formula & symmetry & case & functional & remark & result \\
\hline
Ti$_3$Te$_4$ & P6$_3$/m, hexagonal & keeping the Sb$_3$Te$_4$ lattice & hybrid DFT (HSE06) & - & calculated band-gap energy 0.0 eV \\
Ba$_2$Zn$_2$(PO$_4$)$_2$(TeO$_3$) & P2$_1$/c, monoclinic & - & hybrid DFT (HSE06) & - & calculated band-gap energy 5.6 eV \\
K2Al2H2O3 & C2/m & - & DFT (r2SCAN) & - & formation energy relative to the convex hull 0.0 meV atom⁻¹; cohesion energy 4.44 eV/atom; ρ 2.19 g cm⁻³ \\
amorphous niobium-oxygen (28.6 at.% Nb and 71.4 at.% O) & - & S$_\text{O}$ center, site average & hybrid DFT (HSE06) & this method missed its lab check; a learned potential made the glass & E$_{vert}$(-1→0) referenced to the valence band maximum 3.11 eV; vertical transition level (-1 → 0), depth below the conduction band minimum 1.20 eV \\
SrPt$_3$In$_2$ & P6/mmm, hexagonal & keeping the SrPt$_3$Al$_2$ lattice & DFT-PBEsol & doubtful & density of states within about 0.2 eV of the Fermi energy 0.279 states/eV per atom \\
K$_2$YPaSe$_4$ & P2/m, monoclinic & - & r2SCAN+rVV10 & - & ρλ along the worst axis 231 ×10⁻¹⁶ Ω m² \\
LaPO$_4$ (lanthanum phosphate) & P6$_2$22, hexagonal & - & DFT (r2SCAN) & - & frequency of the strongest Raman-active phonon 978 1/cm; area percentage of the strongest Raman peak 23; scattering efficiency of the strongest Raman-active phonon 41 ×10⁻⁹ per cm per sr; total Raman efficiency S$_{tot}$ 180 ×10⁻⁹ per cm per sr; ⟨ε$_∞$⟩ 2.79 \\
ScPdSn & P$\bar{6}$2c, hexagonal & - & DFT (r2SCAN) & - & ρλ along the worst axis 76.7 ×10⁻¹⁶ Ω m² \\
CaYRh$_6$B$_4$ & Pmmm, orthorhombic & - & DFT (r2SCAN) & - & ρ 8.38 g cm⁻³ \\
TiNb$_2$ & C2/m, monoclinic & - & DFT (r2SCAN) & - & bandwidth of hyperbolic dispersion 0.00 eV; mean ε2 over 800–2500 nm (interband only, no Drude term) 66 \\
Cs$_2$ZrBi$_2$ & Ibam, orthorhombic & - & DFT (r2SCAN) & - & r2SCAN E$_g$ w/o SOC 0.44 eV \\
FeCoRh$_4$Ga$_2$ & P4/mmm, tetragonal & - & r2SCAN with spin–orbit coupling & - & Co orbital magnetic moment (spin quantization axis along c) 0.099 Bohr magnetons; orbital moment per Co atom (M ∥ a) 0.099 Bohr magnetons \\
Ba$_3$Sc$_2$IrO$_9$ & Immm, orthorhombic & - & DFT (r2SCAN) & - & average volume per atom 14 Å³ per atom \\
Mg$_2$(SeO$_3$)F$_2$ & Pnma, orthorhombic & O$_\text{F}$ center & hybrid DFT (HSE06) & - & donor level (0/+) above E$_v$ 1.88 eV; donor level (0/+) below E$_c$ 4.93 eV; acceptor level (-/0) above E$_v$ 2.63 eV; acceptor level (-/0) below E$_c$ 4.17 eV \\
Zr$_8$ZnSn$_2$ & C2/m, monoclinic & - & DFT (r2SCAN) & - & density of states at the Fermi level 1.12 per eV per atom \\
Ca$_6$PdAu$_5$ & Cmmm, orthorhombic & - & DFT (r2SCAN) & - & interband part of Im ε(ω) at a photon energy of 0.5 eV 10; interband part of Im ε(ω) at a photon energy of 0.75 eV 3.1; interband part of Im ε(ω) at a photon energy of 1 eV 2.7; interband part of Im ε(ω) at a photon energy of 1.25 eV 5.4; interband part of Im ε(ω) at a photon energy of 1.5 eV 9.2; interband part of Im ε(ω) at a photon energy of 2 eV 7.4 \\